First-principles data

Within HSE06, W$_{2}$MoSnC$_{4}$ (tungsten molybdenum tin carbide) (space group P3m1) is found to have a unit cell volume (Z = 1) of 104.0 Å³ and a volume per atom of 13.00 Å³.